r2SCAN predicts that Zr2S in Pnnm, no. 58 has a formation energy of -1.2 eV per atom.
r2SCAN+rVV10 gives BaZnCl4 in Pbcn, no. 60 a nearest neighbours (Zn–Cl) of 2.26 Å and a nearest neighbours (Ba–Cl) of 3.14 Å.